- portlandite Ca(OH)2: r2SCAN ρ 2.29 g/cm³, energy relative to the most stable decomposition products -43 meV per atom, atomisation energy per atom 4.50 eV/atom; vs experimental value: density 2.23 g/cm³ (portlandite, given as specific gravity), cohesive energy 2097.9 kJ/mol (298 K, standard enthalpy of atomisation)